Simulation summary

According to DD-RSH-CAM, the O vacancy in barium tungstate-II (reduced coordinates (0.22, 0.73, 0.55), position 4e) (remark: further charges may be stable) has a (2+/1+) CTL above the VBM of 4.68 eV, a (2+/1+) CTL below the CBM of 1.86 eV, a (1+/0) CTL above the VBM of 4.72 eV and a (1+/0) CTL below the CBM of 1.82 eV.
At the r2SCAN with HSE06 band edges level, Ga vacancy in SrGa2O4 (P21) (site 2a at 0.29 0.33 0.81) shows a (0/1−) CTL above the VBM of 1.82 eV, a (0/1−) CTL below the CBM of 2.99 eV, a (1−/2−) CTL above the VBM of 3.02 eV, a (1−/2−) CTL below the CBM of 1.79 eV, a (2−/3−) CTL above the VBM of 3.02 eV and a (2−/3−) CTL below the CBM of 1.79 eV.
At the HSE06 level, the Si vacancy in tetragonal AgGaSiS4 (I-4) (remark: further charges may be stable) shows a (2+/0) CTL above the VBM of 0.68 eV, a (2+/0) CTL below the CBM of 2.88 eV, a (0/2−) CTL above the VBM of 2.29 eV, a (0/2−) CTL below the CBM of 1.26 eV, a (2−/4−) CTL above the VBM of 3.08 eV and a (2−/4−) CTL below the CBM of 0.48 eV.
According to r2SCAN+rVV10 with HSE06 band edges, Mg on In's site in InAl4Sb5 (Imm2) has a (0/1−) CTL above the VBM of 0.03 eV and a (0/1−) CTL below the CBM of 1.57 eV.
According to DD-RSH-CAM, a S-for-N substitution in orthorhombic Hf3O3N2 (Cmcm) has a (1+/1−) CTL above the VBM of 4.14 eV, a (1+/1−) CTL below the CBM of 1.27 eV, a (1−/2−) CTL above the VBM of 4.73 eV, a (1−/2−) CTL below the CBM of 0.68 eV, a (2−/3−) CTL above the VBM of 4.99 eV and a (2−/3−) CTL below the CBM of 0.42 eV.
According to HSE06, a Sr self-interstitial in tetragonal strontium titanate (SrTiO3) (P4mm) (remark: further charges may be stable; By its imaginary polar vibration the perfect crystal would distort at 0 K, and these numbers are for the undistorted form) has a (2+/1+) CTL above the VBM of 3.36 eV, a (2+/1+) CTL below the CBM of 0.00 eV, a (1+/0) CTL above the VBM of 3.36 eV and a (1+/0) CTL below the CBM of 0.00 eV.
At the r2SCAN with HSE06 band edges level, a Nb-for-Zr substitution in m-zirconia shows a (0/1−) CTL above the VBM of 4.29 eV.
According to HSE06, a N-for-Se substitution in tetragonal ordered CdTe0.5Se0.5 (P-4m2) has a (0/1−) CTL above the VBM of 0.06 eV and a (0/1−) CTL below the CBM of 1.29 eV.
According to r2SCAN with HSE06 band edges, a F-for-Se substitution in hexagonal La3AgSiSe7 (P6_3) (2b site (1/3, 2/3, 0.24)) has a (1+/1−) CTL above the VBM of 1.85 eV and a (1+/1−) CTL below the CBM of 0.51 eV.
According to r2SCAN with HSE06 band edges, a Li-for-Mg substitution in ilmenite-type magnesium metasilicate (remark: further charges may be stable) has a (0/1−) CTL above the VBM of 1.67 eV and a (0/1−) CTL below the CBM of 6.46 eV.
At the r2SCAN with HSE06 band edges level, the O vacancy in monoclinic NaY(PO4)F (C2/m) (atomic position 4i: 0.24, 0, 0.99) shows a (2+/0) CTL above the VBM of 3.21 eV, a (2+/0) CTL below the CBM of 4.31 eV, a (0/2−) CTL above the VBM of 6.74 eV and a (0/2−) CTL below the CBM of 0.78 eV.
At the HSE06 level, a Cl-for-O substitution in orthorhombic lanthanum yttrium oxide (8d: 0.19, 0.57, 0.69) (remark: further charges may be stable) shows a (1+/0) CTL above the VBM of 5.19 eV, a (1+/0) CTL below the CBM of 1.14 eV, a (0/1−) CTL above the VBM of 5.50 eV and a (0/1−) CTL below the CBM of 0.84 eV.
According to r2SCAN, the complex formed by a Zn-for-Ga substitution and a Ti-for-Ga substitution in β-gallium oxide has a (2+/1+) CTL above the VBM of -0.35 eV, a (1+/0) CTL above the VBM of 0.00 eV and a (0/1−) CTL above the VBM of 3.50 eV.
According to r2SCAN with HSE06 band edges, a Fe-for-Hf substitution in monoclinic Bi6HfO8(PO4)2 (C2) (remark: further charges may be stable) has a (0/1−) CTL above the VBM of 1.41 eV, a (0/1−) CTL below the CBM of 2.70 eV and a (1−/2−) CTL above the VBM of 3.27 eV.
At the PBE0 level, the complex formed by a Zr-for-Hf substitution and an Al-for-Hf substitution in monoclinic hafnium oxide (P2_1/c) shows a (0/1−) CTL above the VBM of 1.20 eV.
According to HSE06, a Pt-on-Bi antisite in pyrochlore bismuth platinate has a (1+/1−) CTL above the VBM of 0.65 eV and a (1+/1−) CTL below the CBM of 1.44 eV.